DFT results

BaTiN2 (P4/nmm, no. 129) was studied in PET-OMAD-S (machine-learned potential), where its minimum optical phonon frequency ω_min at the Γ point (imaginary modes negative) equals 107.9 1/cm, its mean linear expansion coefficient α at 300 K equals 8.353 10⁻⁶/K, its mode-averaged Grüneisen parameter at T = 300 K equals 1.221, its Cp(300 K) equals 80.20 J/(mol K) and its entropy at 298.15 K equals 89.68 J/(mol K).